compound & space group & functional & remark & result & measured \\
\hline
Ni₃P & Cmcm, orthorhombic & r2SCAN & - & Eliashberg coupling constant λ 0.17; percentage of the electron-phonon coupling constant λ from the three lowest branches 29 %; Tc 0.00 K; anisotropic superconducting transition temperature 0.00 K; Sommerfeld constant γ including the electron-phonon factor (1 + λ) 4.3 mJ/(K² mol of formula units); density of states at the Fermi level for both spins 0.39 per eV per atom & Ni3P (I-4): Sommerfeld coefficient 5.76 mJ/(mol K²) (single crystal) \\
AgNiSc₂ & P4/mmm, tetragonal & r2SCAN & - & energy above the ground-state hull 68 meV per atom; cohesive energy (E_coh) 4.19 eV/atom; Fermi-level density of states 0.74 per eV per atom; γ_bare 6.96 mJ/(mol K²); mass per unit volume 5.98 g/cm³ & - \\
Ca2NiPd4Ge3 & P-4m2 & r2SCAN & - & energy above the ground-state hull 98 meV per atom; cohesive energy (E_coh) 4.29 eV/atom; Fermi-level density of states 0.62 per eV per atom; γ_bare 14.7 mJ/(mol K²); mass per unit volume 7.19 g/cm³ & - \\
Pt₅SiSb & P4/mmm, tetragonal & r2SCAN & - & energy above the ground-state hull 58 meV per atom; cohesive energy (E_coh) 5.53 eV/atom; Fermi-level density of states 0.43 per eV per atom; γ_bare 7.14 mJ/(mol K²); mass per unit volume 16.55 g/cm³; formation energy with SOC -0.387 eV/atom & - \\
ZnCo₂Hf₂ & Immm, orthorhombic & PBEsol+DMFT & - & Sommerfeld coefficient γ 11.100 mJ/(mol K²) & - \\
SnRuSbO6 & P42nm & r2SCAN & - & isochoric heat capacity CV at T = 50 K 16.2 J/(mol K); isochoric heat capacity CV at T = 100 K 59.4 J/(mol K); isochoric heat capacity CV at T = 200 K 126.0 J/(mol K); isochoric heat capacity CV at T = 298 K 164.7 J/(mol K); isochoric heat capacity CV at T = 600 K 205.2 J/(mol K); isochoric heat capacity CV at T = 1000 K 216.9 J/(mol K) & - \\
GaNiP & F4̄3m, cubic & PBEsol+DMFT & - & Sommerfeld coefficient γ 2.268 mJ/(mol K²) & - \\
AuOF & R3̄, rhombohedral & r2SCAN & - & isochoric heat capacity CV at T = 50 K 17.7 J/(mol K); isochoric heat capacity CV at T = 100 K 31.8 J/(mol K); isochoric heat capacity CV at T = 200 K 48.3 J/(mol K); isochoric heat capacity CV at T = 298 K 58.5 J/(mol K); isochoric heat capacity CV at T = 600 K 69.6 J/(mol K); isochoric heat capacity CV at T = 1000 K 72.9 J/(mol K) & - \\
AlAg₄Mg₅ & P4/mmm, tetragonal & r2SCAN & - & energy above the ground-state hull 33 meV per atom; cohesive energy (E_coh) 2.52 eV/atom; Fermi-level density of states 0.32 per eV per atom; γ_bare 7.5 mJ/(mol K²); mass per unit volume 5.29 g/cm³ & - \\
Cu₂CeKP₂ & P3̄m1, trigonal & r2SCAN & - & energy above the ground-state hull 0.0 meV per atom; cohesive energy (E_coh) 4.06 eV/atom; Fermi-level density of states 0.29 per eV per atom; γ_bare 4.14 mJ/(mol K²); mass per unit volume 4.85 g/cm³ & - \\
Au₂Cu₂Ni₅ & Immm, orthorhombic & PBEsol+DMFT & - & Sommerfeld coefficient γ 73.719 mJ/(mol K²) & - \\
TiSrH₄ & R3̄m, rhombohedral & PBEsol+DMFT & - & Sommerfeld coefficient γ 7.740 mJ/(mol K²) & - \\
Sr2SnN2 & Cmce & r2SCAN & - & energy above the ground-state hull 5 meV per atom; cohesive energy (E_coh) 3.99 eV/atom; Fermi-level density of states 0.05 per eV per atom; γ_bare 0.55 mJ/(mol K²); mass per unit volume 5.30 g/cm³; formation energy with SOC -0.706 eV/atom & - \\
amorphous Fe–Co–B (60 at.% Fe, 20 at.% Co and 20 at.% B) & - & r2SCAN & a learned potential made the glass & vibrational entropy S_vib at room temperature 3.02 k_B per atom; zero-point energy 48.5 meV per atom & - \\
SrNi2In & P63/mmc & r2SCAN & - & energy above the ground-state hull 85 meV per atom; cohesive energy (E_coh) 3.57 eV/atom; Fermi-level density of states 0.65 per eV per atom; γ_bare 6.08 mJ/(mol K²); mass per unit volume 6.10 g/cm³ & - \\
Cu3Cr8GeS16 & R3m & r2SCAN & - & energy above the ground-state hull 0.0 meV per atom; cohesive energy (E_coh) 4.13 eV/atom; Fermi-level density of states 0.29 per eV per atom; γ_bare 18.8 mJ/(mol K²); mass per unit volume 4.07 g/cm³ & - \\